First-principles data

Sc2HfAl9 in P4/mmm by r²SCAN -> D(E<sub>F</sub>) with spin-orbit interaction 0.30 per eV per atom, atomisation energy per atom including spin-orbit effects 4.33 eV/atom
monoclinic Au<sub>3</sub>Ga<sub>8</sub>Y<sub>3</sub> in C2/m by r²SCAN -> D(E<sub>F</sub>) with spin-orbit interaction 0.36 per eV per atom
triclinic Au<sub>8</sub>Ga<sub>2</sub>Sc in P-1 by r²SCAN -> D(E<sub>F</sub>) with spin-orbit interaction 0.29 per eV per atom
orthorhombic CaIr<sub>2</sub>Zn<sub>3</sub> in Cmcm by r²SCAN -> D(E<sub>F</sub>) with spin-orbit interaction 0.44 per eV per atom, atomisation energy per atom including spin-orbit effects 3.59 eV/atom
orthorhombic Ag<sub>3</sub>Cl<sub>8</sub>Pt in C222 by r²SCAN+rVV10 -> D(E<sub>F</sub>) with spin-orbit interaction 0.46 per eV per atom
RhPtBi6 in C2/m by r²SCAN+rVV10 -> D(E<sub>F</sub>) with spin-orbit interaction 0.57 per eV per atom
triclinic Cr<sub>2</sub>IrNi<sub>9</sub> in P-1 by r²SCAN -> D(E<sub>F</sub>) with spin-orbit interaction 1.19 per eV per atom, atomisation energy per atom including spin-orbit effects 4.52 eV/atom
orthorhombic NSbSc<sub>4</sub>Sn in Cmcm by r²SCAN -> D(E<sub>F</sub>) with spin-orbit interaction 0.46 per eV per atom
rhombohedral BiMg<sub>2</sub>Pd<sub>4</sub>Sb in R-3m by r²SCAN -> D(E<sub>F</sub>) with spin-orbit interaction 0.33 per eV per atom
HfTa8Nb2 in C2/m by r²SCAN -> D(E<sub>F</sub>) with spin-orbit interaction 1.35 per eV per atom, atomisation energy per atom including spin-orbit effects 7.13 eV/atom
tetragonal CuHfY in I4/mmm by r²SCAN -> D(E<sub>F</sub>) with spin-orbit interaction 0.38 per eV per atom, atomisation energy per atom including spin-orbit effects 4.76 eV/atom
PbNiAtO6 in P312 by r²SCAN+U -> D(E<sub>F</sub>) with spin-orbit interaction 0.13 per eV per atom